r²SCAN gives Pd6SnSbTe in I4mm a ΔE_f of -0.4 eV per atom. PET-OMAD-S (machine-learned potential) gives LiAgS in Pmn21 a mean atomic volume of 17 Å^3/atom. r²SCAN predicts that MgPd9Al2 in P4/mmm has a V_zz(Mg) of 0.20 ×10²¹ V/m², a magnesium electric field gradient (EFG) asymmetry parameter of 0.00, a modulus of the magnesium nuclear quadrupole coupling e²Qq/h of 0.955 MHz, a highest ν_NQR(Mg) of 0.287 MHz, a V_zz(Al) of -0.17 ×10²¹ V/m² and an aluminum electric field gradient (EFG) asymmetry parameter of 0.00. r2SCAN with spin–orbit coupling predicts that C2H6MnO6S in Fddd has a magnetic anisotropy constant K of 0.014 MJ/m³ and a magnetocrystalline anisotropy energy of 0.012 meV per magnetic atom. r²SCAN predicts that FeIrTe4 in P21/c has a local magnetic moment on Ir of 0.07 μ_B and a local magnetic moment on Fe of 2.83 μ_B. r2SCAN+U predicts that AgV4O10 in P1 has a bulk elastic modulus of 69 GPa. r2SCAN with HSE06 band edges predicts that an O-for-F substitution (OF) in ZnTiF6 in R-3 (in the growth that favours it most) has a formation energy in the +1 charge state with the Fermi level at the valence band maximum of 0.17 eV, a formation energy in the 0 charge state with the Fermi level at the valence band maximum of 1.99 eV and a formation energy in the -1 charge state with the Fermi level at the valence band maximum of 5.24 eV. r2SCAN with spin–orbit coupling predicts that Cu2CdGeTe3Se in Cm (remark: The undoped crystal's own electrons and holes change the coefficient by 10 μV/K or more up to 10¹⁹ per cm³ at 300 K, up to 10²⁰ at 600 K and up to 10²⁰ at 900 K, and the second set's often at heavier doping and lower temperature too. Those values, of which some even have their sign reversed, hang on the gap, and on giving electrons and holes the same relaxation time. r2SCAN usually makes a gap too narrow. HSE06 gives these bands a gap of 0.52 eV) has an intrinsic thermopower along the third most conductive direction at room temperature of -95 μV/K, an intrinsic thermopower along the third most conductive direction at 600 K of -81 μV/K and an intrinsic thermopower along the third most conductive direction at 900 K of -71 μV/K. r²SCAN predicts that MoMnB3 in Cmcm has a mass per unit volume of 6.81 g cm⁻³, an E_coh per atom of 5.84 eV per atom and a DOS at E_F of 0.355 per eV per atom. r2SCAN+rVV10 gives Ba2Ni in P63mc a λ at the reflectance dip of 400 nm and a reflectance at the dip of 48 %. r2SCAN+rVV10 predicts that the Mg3HgSe4(110) surface in Pmn21 (terminated by HgSe over MgSe, from the bulk band edges) has a surface ionization potential (IP) of 6.4 eV. r2SCAN+rVV10 gives NaTlIn2Br8 in R32 an electron effective mass in the ab plane of 0.51 m0 and an electron effective mass along [001] of 1.3 m0. HSE06 with spin–orbit coupling gives n-type carriers in NaNiIO6 in P312 a peak relaxation-time-normalized power factor at room temperature of 13 ×10¹⁰ W/(m K² s), a peak relaxation-time-normalized power factor at 600 K of 22 ×10¹⁰ W/(m K² s) and a peak relaxation-time-normalized power factor at 900 K of 24 ×10¹⁰ W/(m K² s). r²SCAN predicts that LaPd2Si in Pnma has a La 5d orbital occupancy per atom of 2.1, a DOS-weighted average of E − E_F over occupied La 5d states of -2.92 eV, a La 4f orbital occupancy per atom of 0.2, a DOS-weighted average of E − E_F over occupied La 4f states of -2.49 eV, a Pd 4d orbital occupancy per atom of 9.2 and a DOS-weighted average of E − E_F over occupied Pd 4d states of -3.60 eV. PBEsol gives Co2In2Cu in R3m a ΔE_f of 0.4 eV per atom. r2SCAN+rVV10 gives the AuSn(10-11)/V2O5(001) interface a closest atomic contact across the interface of 2.11 Å and a dipole-induced potential shift at the interface of -2.86 eV. PBEsol predicts that MnFe5Ge3 in P-31m has a unit cell dimension a of 6.904 Å and a lattice parameter c of 4.912 Å. OFR2 gives c-Zr3N4 in I-43d a unit cell dimension a of 6.735 Å. As measured, it has a = 6.74 Å (cubic (c-Zr3N4)). SCAN gives C14 Mo2Co3Si (on the lattice of Mn2Co3Si) a D(E) averaged from about 0.4 eV below to about 0.4 eV above E_F of 1.159 states/eV per atom. r²SCAN gives Mg2NiGa2 in C2/m an intensity reflection coefficient at 450 nm of 56 %, an intensity reflection coefficient at 550 nm of 57 %, an intensity reflection coefficient at 633 nm of 64 % and an intensity reflection coefficient at 650 nm of 65 %. vdW-DF-C09 gives Rh4Cu2In2BC in I4/mmm a D(E) averaged from about 0.2 eV below to about 0.2 eV above E_F of 0.342 states/eV per atom. r2SCAN+rVV10 predicts that Cd4SSe2Te in Pmm2 has a calculated bandgap of 0.9 eV. r2SCAN+rVV10 predicts that Sn3IrS8 in R-3m has a ⟨ε_2^inter⟩ (800–2500 nm) of 2.9. derived from AMSET without the carriers' screening of phonons (r2SCAN's bands fitted to HSE06's, with spin-orbit coupling), and from the phonons' Boltzmann equation (r2SCAN) predicts that HgZn2S3 in Fdd2 has a ZT_max (n-type, T = 600 K, κ_ph scaled from 300 K) of 0.2. r²SCAN gives Y2Rh5AgB2 in P4/mbm an imaginary dielectric function ε_2 (interband only) at 0.5 eV of 38, an imaginary dielectric function ε_2 (interband only) at 0.75 eV of 35, an imaginary dielectric function ε_2 (interband only) at 1 eV of 19, an imaginary dielectric function ε_2 (interband only) at 1.25 eV of 21, an imaginary dielectric function ε_2 (interband only) at 1.5 eV of 35 and an imaginary dielectric function ε_2 (interband only) at 2 eV of 20. r2SCAN with spin–orbit coupling predicts that holes in Ba5Sn3 in I4/mcm (remark: The undoped crystal's own electrons and holes change the coefficient by 10 μV/K or more up to 10²⁰ per cm³ at 300 K, up to 10²⁰ at 600 K and up to 10²¹ at 900 K, and the second set's often at heavier doping and lower temperature too. Those values hang on the overlap, and on giving electrons and holes the same relaxation time. r2SCAN can close a real gap. HSE06 gives these bands no gap) has a thermopower at 900 K for a doping level of 1e+18 cm⁻³ of 29 μV/K, a thermopower at 900 K for a doping level of 1e+19 cm⁻³ of 29 μV/K, a thermopower at 900 K for a doping level of 1e+20 cm⁻³ of 34 μV/K and a thermopower at 900 K for a doping level of 1e+21 cm⁻³ of 31 μV/K. r²SCAN predicts that W2Mn5SiB2 in P4/mbm has a minimum manganese–boron bond distance d_min of 2.08 Å, a minimum tungsten–boron bond distance d_min of 2.39 Å and a minimum manganese–silicon bond distance d_min of 2.40 Å. r2SCAN+rVV10 with HSE06 band edges gives an Al-for-Sn substitution (AlSn) in Ag2CdSnSe2S2 in Fmm2 (in the growth that favours it most) a formation energy in the 0 charge state with the Fermi level at the valence band maximum of 1.06 eV and a formation energy in the -1 charge state with the Fermi level at the valence band maximum of 1.11 eV. r2SCAN+D3(BJ) predicts that ZrPtSTe3 in Pm has a calculated bandgap of 0.0 eV. r2SCAN+rVV10 predicts that Na3TlCl6 in C2 has a V_zz(Tl) of -4.26 ×10²¹ V/m² and a thallium electric field gradient (EFG) asymmetry parameter of 0.28. r²SCAN predicts that NiPt2 in Pnma has a total magnetic moment per atom of 0.6 μB per atom. r²SCAN gives LaCu2Al4 in Pnma a maximum ρλ over the transport axes of 35.8 ×10⁻¹⁶ Ω m².